{"formula": "hafnium titanium tin carbide (HfTi2SnC)", "sg": "P4/mmm, No. 123", "xc": "r2SCAN", "resistivity times mean free path along worst axis [×10⁻¹⁶ Ω m²]": 59.2}